First-principles data

Calculations on B2 H8 Mg1 (P4$_{2}$nm) with r²SCAN (remark: signs depend on the cell's orientation) yield a second-harmonic generation coefficient d33 of 0.53 pm/V and a second-harmonic generation coefficient d31 of -0.31 pm/V.
With r2SCAN+rVV10 shifted to the HSE06 gap, we obtain for In2SiS3 (P-1) a calculated absorption onset relative to the band gap of 0.51 eV, a lowest photon energy with direct absorption coefficient α$_{dir}$ ≥ 10 μm⁻¹ of 1.90 eV, an α$_{dir}$(589 nm) of 15 per μm and an ideal PCE at 0.5 μm absorber thickness (direct transitions only) of 23.2 %.
With r²SCAN, we obtain for the (201) facet of As2 Cu2 Th1 (Pnma) a surface energy γ of 1.13 J/m2.
With r2SCAN and r2SCAN+rVV10, we obtain for As2 Ba2 Cd1 (Cmc2$_{1}$) (remark: signs depend on the cell's orientation) an optical-phonon contribution to the Pockels tensor element r$_{13}$ of 0.64 pm/V, an optical-phonon contribution to the Pockels tensor element r$_{33}$ of -1.79 pm/V, an optical-phonon contribution to the Pockels tensor element r$_{51}$ of 0.26 pm/V, an optical-phonon contribution to the Pockels tensor element r$_{23}$ of 0.58 pm/V and an optical-phonon contribution to the Pockels tensor element r$_{42}$ of -0.03 pm/V.
Calculations on Ca3 N6 Pu2 Th1 (C2/m) with r²SCAN yield an enthalpy of formation of -1.50 eV atom⁻¹.
With r²SCAN, we obtain for Ir1 Ta2 V1 (Fm-3m) an intensity reflection coefficient at 450 nm of 62 %, an intensity reflection coefficient at 550 nm of 63 %, an intensity reflection coefficient at 633 nm of 66 % and an intensity reflection coefficient at 650 nm of 66 %.
Calculations on Ca6 F1 Ge2 N1 (Fm-3m) with r²SCAN yield a dE_g/dP of -23.8 meV/GPa, a calculated ∂E$_{g}$/∂(ln V) of 1.28 eV, a calculated dE_g^dir/d ln V of 1.28 eV and a hydrostatic bulk modulus of 53.8 GPa.
With r2SCAN+rVV10, we obtain for Sr4CoNi3Ga8 (Cm) a density of states within about 0.4 eV of the Fermi energy of 0.526 states/eV per atom.
With r²SCAN, we obtain for Sc2CoInC (P4/mmm) an interband contribution to ε$_{2}$ at 3 eV of 13 and an interband contribution to ε$_{2}$ at 5 eV of 7.1.
Calculations on K4 Mg2 Pb1 Sn1 (Amm2) with r²SCAN yield an effective mass of holes in the b direction of 0.55 mₑ, an effective mass of holes in the a direction of 0.94 mₑ and a hole mass parallel to the c-axis of 3.5 mₑ.
With r2SCAN+rVV10 shifted to the HSE06 gap, we obtain for Ag1 Rb1 Se4 (P2$_{1}$2$_{1}$2$_{1}$) a refractive index n$_{a}$ at 589 nm of 3.77, a refractive index n$_{b}$ at 589 nm of 3.39 and a refractive index along the c axis at 589 nm of 2.90.
Calculations on C18H42O2OsP2 (P-1) with r2SCAN+rVV10 yield a dE_g/dP of -15.6 meV/GPa, a calculated ∂E$_{g}$/∂(ln V) of 0.18 eV, a calculated dE_g^dir/d ln V of 0.17 eV and a hydrostatic bulk modulus of 11.5 GPa.
Calculations on Al1 N1 (Fm-3m) (-2% strain applied along the [110] axis) with DFT-LDA yield a directionally averaged hole effective mass (harmonic mean) of 0.609 mₑ, an energy difference ΔE with respect to the unstrained lattice of 6.254 meV/atom and a uniaxial stress (tension positive) of -12.76 GPa.
Calculations on Au3 Sb2 (P-3m1) with r²SCAN yield a DOS at E$_{F}$ with SOC of 0.48 per eV per atom.
With HSE, we obtain for Zn_Ga at the Pt(311)/GaN(10-10) interface (2.02×10¹⁴ atoms/cm²) (remark: this method puts another site lower; an idealized interface; the same calculation in r2SCAN failed its lab check on Si and Ge) a barrier height for electrons (Φ$_{B}$,n) of 2.24 eV and a Φ$_{Bp}$ of 0.95 eV.
Calculations on Fe1 Ga1 Ni6 (P4/mmm) with r²SCAN yield a volume dependence of the magnetic moment, ∂ln m/∂ln V of 0.55 and a hydrostatic bulk modulus of 206 GPa.
In experiments on YScO3 (amorphous), the band gap is 6.0 eV (film). With HSE, we obtain for orthorhombic perovskite YScO$_{3}$ a calculated band-gap energy of 6.33 eV.
Calculations on the (11-20) facet of Ni1 S2 Te1 (R-3m) (3.4 Å slab) with r2SCAN-L (remark: doubtful: it includes the strain energy of another functional's geometry) yield a surface energy γ of 0.27 J/m2.
With r2SCAN+rVV10, we obtain for Ca1 Li1 S4 U1 (Imma) a net spin moment of 0.00 μB per atom.
Calculations on Ca1 La3 O8 V1 (Cmcm) with r²SCAN yield a per-atom electron population of the occupied O(2p) states of 4.8 and a normalized first moment of the occupied O 2p projected density of states about the VBM of -1.97 eV.
With r²SCAN, we obtain for Ca1 Rh2 Y1 (P4/mmm) an incompressibility of 89 GPa.
Calculations on SnSb$_{2}$Te$_{4}$ (0001) (R-3m)/zinc telluride (111)B (F-43m) with r2SCAN+rVV10 yield a work of separation (WoS) of 0.23 J/m2, a shortest interatomic distance across the interface of 3.97 angstrom and an interfacial dipole energy of 0.09 eV.
With r²SCAN, we obtain for WPd4Pt (P2/m) an interband contribution to ε$_{2}$ at 0.5 eV of 117, an interband contribution to ε$_{2}$ at 0.75 eV of 82, an interband contribution to ε$_{2}$ at 1 eV of 59, an interband contribution to ε$_{2}$ at 1.25 eV of 48, an interband contribution to ε$_{2}$ at 1.5 eV of 39 and an interband contribution to ε$_{2}$ at 2 eV of 32.
With PET-OMat-S (machine-learned potential), we obtain for Bi1 Cu1 S4 Ti1 (Imma) a volume per atom of 21.2 Å³/atom.